LaTa2NbN6 [P21/c]
functional: HSE06
conventional cell volume: 1034 Å³
number of formula units Z: 8